Computed values

r2SCAN meta-GGA gives Sr3TeO6 (P21/c) a band gap pressure coefficient of 68.8 meV/GPa, a computed V(dE_g/dV) of -7.75 eV, a computed volume deformation potential of the minimum direct band gap of -7.95 eV and a bulk modulus under hydrostatic loading of 113 GPa.
r²SCAN+U predicts that Ni2O4B (Pnma) has a band gap pressure coefficient of -0.3 meV/GPa, a computed V(dE_g/dV) of 0.05 eV, a computed volume deformation potential of the minimum direct band gap of -0.19 eV, a relative change in magnetic moment per unit volumetric strain, (dM/M)/(dV/V) of 0.53 and a bulk modulus under hydrostatic loading of 168 GPa.
r²SCAN+U gives Al2CoO4 spinel a band gap pressure coefficient of -2.7 meV/GPa, a computed V(dE_g/dV) of 0.57 eV, a computed volume deformation potential of the minimum direct band gap of 0.51 eV, a relative change in magnetic moment per unit volumetric strain, (dM/M)/(dV/V) of 0.04 and a bulk modulus under hydrostatic loading of 211 GPa.
r2SCAN meta-GGA predicts that BaHfAs2O8 (C2/m) has a band gap pressure coefficient of 31.3 meV/GPa, a computed V(dE_g/dV) of -1.37 eV and a bulk modulus under hydrostatic loading of 43.8 GPa.
r²SCAN+U predicts that FeP3O11 (C2/c) has a band gap pressure coefficient of 47.4 meV/GPa, a computed V(dE_g/dV) of -0.62 eV, a computed volume deformation potential of the minimum direct band gap of -0.62 eV, a relative change in magnetic moment per unit volumetric strain, (dM/M)/(dV/V) of 0.00 and a bulk modulus under hydrostatic loading of 13.1 GPa.
r2SCAN meta-GGA predicts that In5CuS8 thiospinel has a band gap pressure coefficient of 76.8 meV/GPa, a computed V(dE_g/dV) of -5.88 eV, a computed volume deformation potential of the minimum direct band gap of -6.22 eV and a bulk modulus under hydrostatic loading of 76.5 GPa. As measured, In5CuS8 (spinel, Fd-3m) has a pressure slope of the gap of 61 meV/GPa (298 K, indirect gap, optical absorption).
r2SCAN meta-GGA gives V3RhO9 (C2/c) a band gap pressure coefficient of -43.3 meV/GPa, a computed V(dE_g/dV) of 1.88 eV, a computed volume deformation potential of the minimum direct band gap of 1.55 eV and a bulk modulus under hydrostatic loading of 43.4 GPa.
r2SCAN meta-GGA gives BaNbO(IO3)5 (Cc) a band gap pressure coefficient of -25.6 meV/GPa, a computed V(dE_g/dV) of 0.82 eV, a computed volume deformation potential of the minimum direct band gap of 0.56 eV and a bulk modulus under hydrostatic loading of 32.0 GPa.
r²SCAN+rVV10 predicts that C5H7BrO2Pd (P-1) has a band gap pressure coefficient of -99.4 meV/GPa, a computed V(dE_g/dV) of 1.23 eV, a computed volume deformation potential of the minimum direct band gap of 0.90 eV and a bulk modulus under hydrostatic loading of 12.4 GPa.
r2SCAN meta-GGA gives Mo2CaBaO8 (I-4m2) a band gap pressure coefficient of -15.2 meV/GPa, a computed V(dE_g/dV) of 0.94 eV, a computed volume deformation potential of the minimum direct band gap of 0.05 eV and a bulk modulus under hydrostatic loading of 62.1 GPa.
r2SCAN meta-GGA gives CdCu2SiTe2S2 (C2) a band gap pressure coefficient of 55.8 meV/GPa, a computed V(dE_g/dV) of -3.63 eV, a computed volume deformation potential of the minimum direct band gap of -3.63 eV and a bulk modulus under hydrostatic loading of 65.1 GPa.
r2SCAN meta-GGA gives CrCa3N4 (Pnma) a band gap pressure coefficient of 4.9 meV/GPa, a computed V(dE_g/dV) of -0.49 eV, a computed volume deformation potential of the minimum direct band gap of -0.49 eV and a bulk modulus under hydrostatic loading of 100 GPa.